With PBE0, we obtain for a nearest-neighbor Ti_Hf–Mg_Hf pair in monoclinic HfO2 an E_bind for Mg_Hf^× + Ti_Hf^× → (Mg_Hf–Ti_Hf)^× (energy released on pairing) of 0.38 eV, an E_bind for Mg_Hf′′ + Ti_Hf^× → (Mg_Hf–Ti_Hf)′′ (energy released on pairing) of 0.26 eV and an E_bind for Mg_Hf′′ + Ti_Hf′ → (Mg_Hf–Ti_Hf)′′′ (energy released on pairing) of -0.36 eV.
Calculations on C on O's site next to Sr on Zr's site in monoclinic ZrO2 [P21/c] with HSE06 yield an E_bind for C_O^•• + Sr_Zr′′ → (C_O–Sr_Zr)^× (energy released on pairing) of 1.43 eV, an E_bind for C_O^• + Sr_Zr′′ → (C_O–Sr_Zr)′ (energy released on pairing) of 1.03 eV, an E_bind for C_O^× + Sr_Zr′′ → (C_O–Sr_Zr)′′ (energy released on pairing) of 0.49 eV and an E_bind for C_O′′ + Sr_Zr′′ → (C_O–Sr_Zr)′′′′ (energy released on pairing) of -1.45 eV.
With PBE0, we obtain for a nearest-neighbor Sc_Hf–Ga_Hf pair in Hf1 O4 Zr1 [Pc, No. 7] (ordered alloy phase) (remark: the host may rearrange around Ga_Hf–Sc_Hf(0)) an E_bind for Ga_Hf^× + Sc_Hf^× → (Ga_Hf–Sc_Hf)^× (energy released on pairing) of 0.89 eV.
With r²SCAN, we obtain for a nearest-neighbor O_i–Ti_Ga pair in beta-Ga2O3 an E_bind for Ti_Ga^• + O_i^• → (Ti_Ga–O_i)^•• (energy released on pairing) of -0.43 eV, an E_bind for Ti_Ga^• + O_i^× → (Ti_Ga–O_i)^• (energy released on pairing) of 0.37 eV and an E_bind for Ti_Ga^• + O_i′′ → (Ti_Ga–O_i)′ (energy released on pairing) of 1.96 eV.